Simulation summary

Ca9Sn2GeO3 [P-3m1] by SevenNet-l3i5 (machine-learned potential) -> conventional cell volume 334.7 Å³, number of formula units Z 1
tetragonal CuThPO [P4/nmm] by r2SCAN+rVV10 -> cell volume 124.6 Å³, number of atoms in the cell 8
monoclinic ZrO2 [P21/c] by PBEsol -> cell volume 139.8 Å³, number of atoms in the cell 12
hexagonal GaScO3 [P63cm] by PBEsol -> cell volume (Z = 6) 324.6 Å³
tetragonal Cu4CsSe3 [P4/mmm] by r2SCAN -> volume of the unit cell (Z = 1) 169.1 Å³, volume per atom 21.14 Å³
W2AlC [P63/mmc] by optB86b-vdW -> unit cell volume (8 atoms) 105.9 Å³
Li2Sr2Mg2O5 [P-3m1] by PET-MAD-S 1.6 (machine-learned potential) -> cell volume V 128.3 Å³, number of atoms in the cell 11
tetragonal Ga2Cd3MgCa6 [I4mm] by HSE03 -> unit cell volume 668.3 Å³, number of atoms in the cell 24, volume per atom 27.85 Å³
tetragonal MoWNb [I4mm] by r2SCAN -> unit cell volume 98.52 Å³, number of formula units Z 2, volume per atom 16.42 Å³
Zr5BiP2 [I4/mcm] by r2SCAN -> cell volume V (Z = 4) 638.1 Å³
monoclinic LiNaCs4B2P4 [Cm] by WC -> unit cell volume 711.0 Å³, number of atoms in the cell 24
hexagonal Pd2Mg5 [P63/mmc] by r2SCAN -> volume of the unit cell 526.1 Å³, number of atoms in the cell 28
tetragonal Mn2Ca3Ge3O12 [I41/a] by r2SCAN+U -> cell volume 1878 Å³, number of atoms in the cell 160
hexagonal In2TeSe [P-6m2] by r2SCAN -> volume of the conventional unit cell (8 atoms) 271.8 Å³
rucklidgeite (PbBi2Te4) [R-3m] by vdW-DF-cx -> conventional cell volume (hexagonal axes) 708.1 Å³, number of formula units Z 3, volume per atom 33.72 Å³
monoclinic SnMg3SrN4 [Cm] by HSE06 -> cell volume (18 atoms) 253.2 Å³